Calculated properties

## 2H-barium nickelate, +2% biaxial strain in the (0001) plane
HSE06 results
a: 5.757 Å
lattice parameter c: 4.757 Å
volumetric mass density: 5.936 g/cm³
mean NN distance: 2.067 Å
shortest Ba–X distance (X in the first shell): 2.887 Å
largest Ba–ligand distance in the first coordination shell: 3.039 Å
experiment: unstrained BaNiO3 (2H-BaNiO3 type, P63/mmc): a = 5.629, c = 4.811 Å

## fluorite-type AuIn2
RPBE results
a: 6.780 Å
experiment: a = 6.51 Å (CaF2 type)

## TiMo2Si2C5 (space group No. 160), -1% biaxial strain in the (0001) plane
r2SCAN results
a: 3.137 Å
lattice parameter c: 40.97 Å
volumetric mass density: 5.079 g/cm³
mean NN distance: 1.933 Å
shortest Ti–X distance (X in the first shell): 1.968 Å
largest Ti–ligand distance in the first coordination shell: 2.117 Å

## Zr4CN3 (space group No. 10)
r2SCAN results
a: 5.520 Å
unit-cell edge length b: 3.212 Å
lattice parameter c: 5.554 Å
volumetric mass density: 7.062 g/cm³
mean NN distance: 2.301 Å
β (conventional cell): 90.09 deg

## NiRuF6 (space group P312), -2% uniaxial strain along [1-100]
r2SCAN results
a: 4.750 Å
lattice parameter c: 4.639 Å
volumetric mass density: 4.955 g/cm³
mean NN distance: 1.940 Å
shortest Ru–X distance (X in the first shell): 1.933 Å
largest Ru–ligand distance in the first coordination shell: 1.935 Å

## ordered PbS0.6Te0.4 (space group No. 166)
r2SCAN results
a: 4.383 Å
lattice parameter c: 53.59 Å
volumetric mass density: 7.754 g/cm³
mean NN distance: 3.076 Å
shortest interatomic contact: 3.009 Å

## Ba3Lu2O7 (space group I4/mmm), +2% biaxial strain in the (110) plane
r2SCAN results
a: 4.292 Å
lattice parameter c: 22.30 Å
volumetric mass density: 7.070 g/cm³
mean NN distance: 2.312 Å
shortest Ba–X distance (X in the first shell): 2.662 Å
largest Ba–ligand distance in the first coordination shell: 3.098 Å

## pyrite-type nickel disulfide
r2SCANh results
a: 5.727 Å
experiment: a = 5.67 Å (pyrite type)